First-principles data

DFT (r2SCAN) run on K2TlYO4 in P2/m finished: Y 4d electron count per atom (filled states) = 1.2, centroid of the occupied Y 4d PDOS (E_VBM = 0) = -1.86 eV, O 2p electron count per atom (filled states) = 5.0, centroid of the occupied O 2p PDOS (E_VBM = 0) = -1.20 eV
DFT (r2SCAN) run on Ra₂SrSc₂O₆ in I4/mmm, no. 139 finished: Sc 3d electron count per atom (filled states) = 1.3, centroid of the occupied Sc 3d PDOS (E_VBM = 0) = -2.18 eV, O 2p electron count per atom (filled states) = 5.2, centroid of the occupied O 2p PDOS (E_VBM = 0) = -1.71 eV
DFT (r2SCAN) run on Ca₂Ti₃O₈ in C2/m, no. 12 finished: Ti 3d electron count per atom (filled states) = 1.9, centroid of the occupied Ti 3d PDOS (E_VBM = 0) = -2.89 eV, O 2p electron count per atom (filled states) = 5.0, centroid of the occupied O 2p PDOS (E_VBM = 0) = -1.96 eV
DFT (r2SCAN) run on K₂CaP₄O₁₂ in I4̄, no. 82 finished: K 3p electron count per atom (filled states) = 6.0, centroid of the occupied K 3p PDOS (E_VBM = 0) = -10.35 eV, P 3p electron count per atom (filled states) = 1.1, centroid of the occupied P 3p PDOS (E_VBM = 0) = -5.06 eV, O 2p electron count per atom (filled states) = 5.0, centroid of the occupied O 2p PDOS (E_VBM = 0) = -2.27 eV
DFT (r2SCAN) run on Mn2Pd8As in P4/mmm finished: As 4p electron count per atom (filled states) = 3.4, band center ε_4p − EF of occupied As states = -5.01 eV
DFT (r2SCAN) run on LaPdSn₂ in P2₁/m, no. 11 finished: La 5d electron count per atom (filled states) = 2.1, band center ε_5d − EF of occupied La states = -2.17 eV, La 4f electron count per atom (filled states) = 0.2, band center ε_4f − EF of occupied La states = -1.47 eV, Pd 4d electron count per atom (filled states) = 9.3, band center ε_4d − EF of occupied Pd states = -3.56 eV
r2SCAN+U run on MgV₃(SO₄)₆ in P1, no. 1 finished: V 3d electron count per atom (filled states) = 3.0, centroid of the occupied V 3d PDOS (E_VBM = 0) = -2.82 eV, S 3p electron count per atom (filled states) = 1.2, centroid of the occupied S 3p PDOS (E_VBM = 0) = -7.51 eV, O 2p electron count per atom (filled states) = 4.9, centroid of the occupied O 2p PDOS (E_VBM = 0) = -4.25 eV
r2SCAN+rVV10 run on Rb₆I₂BrCl₂ in C2/m, no. 12 finished: Cl 3p electron count per atom (filled states) = 5.8, band center ε_3p − EF of occupied Cl states = -5.27 eV
DFT (r2SCAN) run on LaAg₄ZnAl₂ in R3̄m, no. 166 finished: La 5d electron count per atom (filled states) = 2.2, band center ε_5d − EF of occupied La states = -1.72 eV, La 4f electron count per atom (filled states) = 0.1, band center ε_4f − EF of occupied La states = -1.76 eV, Ag 4d electron count per atom (filled states) = 9.8, band center ε_4d − EF of occupied Ag states = -5.42 eV
DFT (r2SCAN) run on Y₂Cu₃Ga₅ in P4̄m2, no. 115 finished: Y 4d electron count per atom (filled states) = 2.1, band center ε_4d − EF of occupied Y states = -2.30 eV, Cu 3d electron count per atom (filled states) = 9.7, band center ε_3d − EF of occupied Cu states = -3.31 eV, Ga 4s electron count per atom (filled states) = 1.1, band center ε_4s − EF of occupied Ga states = -7.10 eV
r2SCAN+rVV10 run on Ba₈BiP₄ in C2/m, no. 12 finished: Ba 5p electron count per atom (filled states) = 6.0, band center ε_5p − EF of occupied Ba states = -13.86 eV, Bi 6s electron count per atom (filled states) = 1.9, band center ε_6s − EF of occupied Bi states = -9.79 eV, Bi 6p electron count per atom (filled states) = 4.9, band center ε_6p − EF of occupied Bi states = -1.18 eV
DFT (r2SCAN) run on Ti₅W in P6̄2m, no. 189 finished: Ti 3d electron count per atom (filled states) = 2.9, band center ε_3d − EF of occupied Ti states = -1.57 eV, W 5d electron count per atom (filled states) = 5.2, band center ε_5d − EF of occupied W states = -2.11 eV